Simulation summary

D88 pentatitanium trisilicide | r2SCAN | magnetic moment 0.00 μB per formula unit
yttrium selenide fluoride in #62 | r²SCAN+D4 | magnetic moment 0.00 μB per formula unit
Nb3V3GeSi2 in P-62m | r2SCAN (remark: another spin order may be lower) | magnetic moment 3.78 μB per formula unit
LiMg3Au2 in P4mm | r2SCAN | magnetic moment 0.00 μB per formula unit
Sc2TaN2 in P4/nmm | r2SCAN | magnetic moment 0.00 μB per formula unit
thiospinel Rh<sub>2</sub>CuS<sub>4</sub> | r²SCANh | magnetic moment 0.70 μB per formula unit
magnesium mercury sulfide (Mg<sub>4</sub>HgS<sub>5</sub>) in #160 | HSE06 | magnetic moment 0.00 μB per formula unit
intermetallic Ni<sub>2</sub>FeGa in #225 | r2SCAN | magnetic moment 3.75 μB per formula unit
Ta<sub>2</sub>NSe<sub>2</sub> in #164 | optB86b-vdW | magnetic moment 0.00 μB per formula unit
ZnCoSr<sub>2</sub>O<sub>2</sub>Se<sub>2</sub> in #156 | r²SCAN+rVV10 (remark: not the ground state) | magnetic moment 3.00 μB per formula unit
Zr6VSb2 in P-62m | r2SCAN | magnetic moment 0.00 μB per formula unit
protactinium osmium boride (PaOs<sub>3</sub>B) in #194 | r²SCAN+rVV10 | magnetic moment 0.00 μB per formula unit